DFT results

At the r²SCAN+U level, MnFeF5·2H2O in Imma shows a vibrational free energy (50 K) of 133 meV/atom, a vibrational free energy (100 K) of 131 meV/atom, a vibrational free energy (200 K) of 121 meV/atom, a vibrational free energy (298 K) of 104 meV/atom, a vibrational free energy (600 K) of 21 meV/atom and a vibrational free energy (1000 K) of -139 meV/atom.

According to r2SCAN meta-GGA, HfTaNbC3 in P3m1 (+2.4% biaxial strain in the (11-20) plane) has a phonon-limited resistivity at 300 K of 32.5 μΩ cm.

According to r2SCAN meta-GGA, Bi2ScGaO6 in P21/c (remark: has imaginary modes; without LO-TO splitting) has a highest zone-center phonon frequency of 642 cm-1.

According to r2SCAN meta-GGA, HfZrCu2Ge4 in P4mm has a states at Fermi level with spin-orbit coupling of 0.39 per eV per atom.

According to r²SCAN+rVV10, a Fd-3m LuRh2(111)/Fd-3m LuIr2(111) stack has a work of separation of 5.25 J/m², a shortest distance across of 2.62 Å and a contact potential of -1.67 eV.

According to r2SCAN meta-GGA, KNdPdO3 in C2/m has an elastic constant (C46) of 2.7 GPa.

According to r2SCAN meta-GGA, Mn8Rh in I4/mmm has a net magnetic moment of 0.00 μB/atom.

According to r2SCAN meta-GGA, La4PtAg3 in Pmm2 has a mean Bader charge (La) of 1.36 e, a mean Bader charge (Pt) of -1.77 e and a mean Bader charge (Ag) of -1.23 e.

At the r²SCAN with HSE06 band edges level, a Ca vacancy defect (Va_Ca) in Ca2VO4Cl in Pbcm (Wyckoff 4d, x = 0.36, y = 0.53, z = 0.25) shows a unpaired electrons (charge -1) of 1 and a unpaired electrons (charge -2) of 0.00.

At the PET-OMat-S (machine-learned potential) level, AcZn2PAs3N in Cm shows a formation energy of -0.42 eV/atom.

According to r2SCAN meta-GGA, La2ScRh3Sb4 in P-4m2 has a unscreened plasma energy of free electrons of 3.04 eV, a least unscreened plasma energy over polarisations of 1.53 eV, a lowest plasmon of 15.20 eV, a sunlight absorbed by an opaque piece of 52 %, a daylight through a 10 nm film of 31 % and a width of hyperbolic range of 0.00 eV.

At the r²SCAN+rVV10 level, C8H6Br4 in P2_1/c shows a hole mass (along b) of 1.2 m_e, a hole mass (at 18° from [10−1]) of 4.7 m_e and a hole mass (along [101]) of 19 m_e.

According to r²SCAN+U, ScCrTeO6 in P-31c (at 600 K) has a frequency below which heat is carried in 100 nm grains (50%) of 108 cm-1 and a frequency below which heat is carried in 100 nm grains (90%) of 284 cm-1.

At the r²SCAN+rVV10 level, P-62m TaN(10-11) on Fm-3m ScS(100) shows a work of separation of 1.92 J/m², a shortest distance across of 2.13 Å and a contact potential of 1.34 eV.

According to r2SCAN meta-GGA, CuWO4 in P-1 (calculated at 600 K) has a lattice thermal conductivity of 3.0 W/(m K), an isotopically pure lattice thermal conductivity of 3.0 W/(m K), a lattice thermal conductivity in 100 nm grains of 2.4 W/(m K), a lattice thermal diffusivity of 0.97 mm²/s, an isochoric heat capacity of 3.11 MJ/(m³ K) and a heat capacity weighted anharmonic linewidth percent of frequency of 4.4.

At the r2SCAN meta-GGA level, K3Au5Pb in Imma shows an elastic constant (C11) of 66.4 GPa, an elastic constant (C12) of 27.5 GPa, an elastic constant (C13) of 37.6 GPa, an elastic constant (C22) of 71.1 GPa, an elastic constant (C23) of 39.3 GPa and an elastic constant (C33) of 56.9 GPa.

At the r²SCAN+rVV10 level, C4H8Cl2CoO2 in C2/c (calculated at 300 K) shows a median speed (heat carriers) of 2.4 km/s.

According to r2SCAN meta-GGA, MgAg12Al6 in R-3 has a permittivity at 633 nm (ε1) of -16 and a permittivity at 633 nm (ε2) of 19.

At the evGW0@PBEsol level, MoTe2 in P-6m2 (at 2 GPa) shows a theoretical band gap of 0.95 eV. When MoTe2 (2H, P63/mmc) at ambient pressure is measured, the band gap is 1.0 eV.

According to PBEsol+DMFT, Mn4IrPdNi2 in Cmmm (at 10 GPa) has a largest lasting moment of a d shell in the paramagnet of 1.907 μB, a largest instantaneous moment of a d shell of 2.682 μB and a mass enhancement of the quasiparticles of 3.671.

At the HSE06 hybrid DFT level, C20H14MnO10 in P-1 (remark: doubtful: it includes the strain energy of another functional's geometry) shows a formation energy of -0.52 eV/atom.

At the r2SCAN meta-GGA level, Y2Rh5B4 in Fmmm shows a plasma frequency of 2.95 eV, a rms Fermi velocity of 3.63 ×10⁵ m/s, a resistivity times mean free path of 22.3 ×10⁻¹⁶ Ω m², a lowest plasma frequency of 2.39 eV, a highest plasma frequency of 3.50 eV and a resistivity times mean free path along best axis of 16.6 ×10⁻¹⁶ Ω m².

According to optB88-vdW, HfTi2S6 in R-3 (in the HfZr2S6 lattice) (remark: doubtful: the cells may differ in a second way, such as a distortion that only some of them made, so their differences needn't come from the stated change) has a lowest optical phonon at the zone centre (negative if imaginary) of 65.52 cm⁻¹.

According to DFT-LDA, Mg4HgTe5 in R-3m (at 1 GPa) has a density of states within about 0.2 eV of the Fermi level of 0.217 states/eV per atom.